Calculated properties

Formula & Space group & Method & Remark & Result \\
\hline
FeCo2B4 & Immm & HISS & doubtful & volume of the conventional unit cell (14 atoms) 107.9 Å³ \\
W$_{2}$SiC & Imm2, No. 44 & HSE06 & - & unit cell volume (Z = 2) 100.9 Å³ \\
Ir$_{2}$Hf & Cmmm, No. 65 & PBEsol & - & unit cell volume 188.6 Å³; number of formula units Z 4; volume per atom 15.72 Å³ \\
ordered Cs$_{0.5}$K$_{0.5}$Ge & P23, No. 195 & r2SCAN & - & unit cell volume 2360 Å³; number of atoms in the cell 64; volume per atom 36.87 Å³ \\
GeNCl & Pmmn & r2SCAN+D4 & - & unit cell volume 95.88 Å³; number of formula units Z 2 \\
SnPbTeSe & P2$_{1}$/m, No. 11 & PET-OMat-S (machine-learned potential) & - & cell volume 251.8 Å³; number of atoms in the cell 8 \\
Mo$_{2}$Zr$_{2}$C$_{3}$ & R3m, No. 160 & r2SCAN & - & cell volume (hexagonal axes, 21 atoms) 270.0 Å³ \\
rocksalt tin(II) telluride & - & PBEsol & - & cell volume (8 atoms) 247.4 Å³ \\
C14 Be2Mo & P63/mmc & PBEsol & - & unit-cell volume (Z = 4) 122.4 Å³ \\
SnAu$_{2}$GeAs$_{2}$ & P1, No. 1 & PBEsol & - & volume of the conventional unit cell 136.9 Å³; number of atoms in the cell 6 \\
Al$_{2}$InP$_{2}$Sb & Imm2, No. 44 & r2SCAN & - & cell volume (12 atoms) 296.0 Å³ \\
BeCdSe$_{2}$ & Pna2$_{1}$, No. 33 & r2SCAN+rVV10 & - & unit cell volume (16 atoms) 352.0 Å³ \\
zincblende indium(III) antimonide & F$\bar{4}$3m, No. 216 & PET-OMat-S (machine-learned potential) & - & cell volume V (Z = 4) 292.0 Å³ \\
In$_{3}$RhLa$_{4}$ & P4/mmm, No. 123 & r2SCAN & - & unit-cell volume 229.5 Å³; number of atoms in the cell 8; volume per atom 28.69 Å³ \\
LaTiTaO6 & Pna21 & r2SCAN & - & volume of the conventional unit cell 452.9 Å³; number of formula units Z 4 \\
Ag3Au3Zn4 & C2/m & HSE06 & - & cell volume 324.7 Å³; number of atoms in the cell 20 \\
Sn$_{2}$CdTlBa$_{4}$ & R$\bar{3}$m, No. 166 & LDA & - & cell volume (hexagonal axes, Z = 3) 838.0 Å³; volume per atom 34.91 Å³ \\
CoPtFe$_{3}$ & P4mm, No. 99 & PBE & - & unit-cell volume 126.8 Å³; number of atoms in the cell 10 \\
ScGe$_{2}$SbSe$_{5}$ & P3m1, No. 156 & LDA & - & unit-cell volume 206.9 Å³; number of atoms in the cell 9; volume per atom 22.99 Å³ \\
PdTa$_{5}$ & P4/mmm, No. 123 & BEEF-vdW & - & volume of the unit cell 107.4 Å³; number of atoms in the cell 6 \\
Nb3W2Si3C & P63/mcm & r2SCAN & - & cell volume V 252.7 Å³; number of atoms in the cell 18 \\
Fe3 Mn1 O12 Y4 & P21/c, No. 14 & r2SCAN & - & volume of the conventional unit cell (Z = 2) 448.8 Å³ \\
Ca4ScNbSe8 & C2/m & PET-MAD-S 1.6 (machine-learned potential) & - & volume of the conventional unit cell 756.2 Å³; number of atoms in the cell 28; volume per atom 27.01 Å³ \\
SnFe$_{2}$ & P$\bar{3}$m1, No. 164 & PBEsol & - & conventional cell volume (Z = 1) 42.66 Å³; volume per atom 14.22 Å³ \\
Sr2MgGe2O7 & P-421m & r2SCAN & - & cell volume V 355.4 Å³; number of formula units Z 2; volume per atom 14.81 Å³ \\
lanthana & R$\bar{3}$c, No. 167 & AM05 & - & unit cell volume (hexagonal axes) 522.3 Å³; number of formula units Z 6 \\
beryllium molybdate & P3$_{1}$21, No. 152 & r2SCAN & - & unit cell volume 257.0 Å³; number of atoms in the cell 18 \\
VMo & Cmmm & r2SCAN & - & unit cell volume (Z = 2) 57.58 Å³ \\
MnPSe & Pmn21 & r2SCAN+rVV10 & - & unit cell volume (6 atoms) 86.14 Å³; volume per atom 14.36 Å³ \\
Bi$_{11}$Ni$_{7}$CoZrEr$_{10}$ & P1, No. 1 & r2SCAN+rVV10 & - & conventional cell volume (Z = 1) 692.1 Å³ \\
Al$_{2}$GaIn$_{2}$As$_{5}$ & Imm2, No. 44 & PBEsol & - & volume of the conventional unit cell 496.0 Å³; number of atoms in the cell 20; volume per atom 24.80 Å³ \\
AgYSrSe$_{3}$ & Cmcm, No. 63 & r2SCAN+SOC & - & unit cell volume (Z = 4) 618.7 Å³ \\